DFT results

Mn2FeO4 (manganese iron oxide) [Fd-3m, cubic] by r2SCAN meta-GGA -> density 5.09 g/cm³, energy above competing phases 3 meV/atom, cohesive energy 5.15 eV/atom, states at Fermi level 0.42 per eV per atom